{"compound": "Ca4MgNi3Si8O24", "space_group": "C2", "method": "r2SCAN+U and HSE06", "remark": "signs depend on the cell's orientation", "piezoelectric tensor component e14 [C m⁻²]": -0.05, "piezoelectric tensor component e16 [C m⁻²]": -0.01, "piezoelectric tensor component e21 [C m⁻²]": 0.01, "piezoelectric tensor component e22 [C m⁻²]": -0.04, "piezoelectric tensor component e23 [C m⁻²]": 0.00, "piezoelectric tensor component e25 [C m⁻²]": -0.01}
{"compound": "monoclinic Nb2Si2O8(SO4)", "space_group": "Cc, No. 9", "method": "r²SCAN", "remark": "signs depend on the cell's orientation", "piezoelectric tensor component e11 [C m⁻²]": 0.29, "piezoelectric tensor component e12 [C m⁻²]": 0.07, "piezoelectric tensor component e13 [C m⁻²]": 0.01, "piezoelectric tensor component e15 [C m⁻²]": -0.02, "piezoelectric tensor component e24 [C m⁻²]": 0.19, "piezoelectric tensor component e26 [C m⁻²]": 0.07}
{"compound": "monoclinic MgCdTe2", "space_group": "Cm, No. 8", "method": "r2SCAN+rVV10 and r2SCAN", "remark": "signs depend on the cell's orientation", "piezoelectric tensor component e31 [C m⁻²]": -0.06, "piezoelectric tensor component e32 [C m⁻²]": 0.12, "piezoelectric tensor component e33 [C m⁻²]": -0.07, "piezoelectric tensor component e35 [C m⁻²]": 0.08}
{"compound": "trigonal BaBPO5", "space_group": "P3121, No. 152", "method": "r²SCAN", "remark": "signs depend on the cell's orientation", "piezoelectric tensor component e11 [C m⁻²]": 0.10, "piezoelectric tensor component e14 [C m⁻²]": -0.16}
{"compound": "monoclinic Ca5NbN5", "space_group": "Cm, No. 8", "method": "r²SCAN", "remark": "signs depend on the cell's orientation", "piezoelectric tensor component e31 [C m⁻²]": -0.04, "piezoelectric tensor component e32 [C m⁻²]": 0.20, "piezoelectric tensor component e33 [C m⁻²]": -0.08, "piezoelectric tensor component e35 [C m⁻²]": 0.18}
{"compound": "Cs2Mo3O9(TeO3)", "space_group": "P63", "method": "r²SCAN", "remark": "signs depend on the cell's orientation", "piezoelectric tensor component e14 [C m⁻²]": 0.02, "piezoelectric tensor component e15 [C m⁻²]": 0.61, "piezoelectric tensor component e31 [C m⁻²]": -0.07, "piezoelectric tensor component e33 [C m⁻²]": 0.83}
{"compound": "trigonal SnGeSiO6", "space_group": "P312, No. 149", "method": "r²SCAN", "remark": "signs depend on the cell's orientation", "piezoelectric tensor component e14 [C m⁻²]": 0.09, "piezoelectric tensor component e22 [C m⁻²]": 0.13}
{"compound": "orthorhombic CdZnTeSe", "space_group": "I212121, No. 24", "method": "r2SCAN+rVV10 and r2SCAN", "remark": "signs depend on the cell's orientation", "piezoelectric tensor component e14 [C m⁻²]": -0.09, "piezoelectric tensor component e25 [C m⁻²]": -0.09, "piezoelectric tensor component e36 [C m⁻²]": -0.07}
{"compound": "tetragonal Ba2CoGe2O7", "space_group": "P-421m, No. 113", "method": "r2SCAN+U and HSE06", "remark": "signs depend on the cell's orientation", "piezoelectric tensor component e14 [C m⁻²]": 0.15, "piezoelectric tensor component e36 [C m⁻²]": -0.03}
{"compound": "cubic Ga3AlN4", "space_group": "P-43m, No. 215", "method": "r²SCAN", "remark": "signs depend on the cell's orientation", "piezoelectric tensor component e14 [C m⁻²]": 0.40}
{"compound": "tetragonal Be4Te3Se", "space_group": "P-4m2, No. 115", "method": "r²SCAN", "remark": "signs depend on the cell's orientation", "piezoelectric tensor component e15 [C m⁻²]": -0.27, "piezoelectric tensor component e31 [C m⁻²]": -0.27}
{"compound": "orthorhombic VRe2O9", "space_group": "Cmc21, No. 36", "method": "r2SCAN+U+rVV10 and HSE06", "remark": "signs depend on the cell's orientation", "piezoelectric tensor component e15 [C m⁻²]": -0.13, "piezoelectric tensor component e24 [C m⁻²]": 0.05, "piezoelectric tensor component e31 [C m⁻²]": 0.11, "piezoelectric tensor component e32 [C m⁻²]": 0.21, "piezoelectric tensor component e33 [C m⁻²]": -0.13}
{"compound": "trigonal MgRhF6", "space_group": "P312, No. 149", "method": "r2SCAN and HSE06", "remark": "signs depend on the cell's orientation", "piezoelectric tensor component e14 [C m⁻²]": -0.36, "piezoelectric tensor component e22 [C m⁻²]": 0.14}
{"compound": "trigonal SrNbAsO6", "space_group": "P312, No. 149", "method": "r²SCAN", "remark": "signs depend on the cell's orientation", "piezoelectric tensor component e14 [C m⁻²]": -0.19, "piezoelectric tensor component e22 [C m⁻²]": 0.22}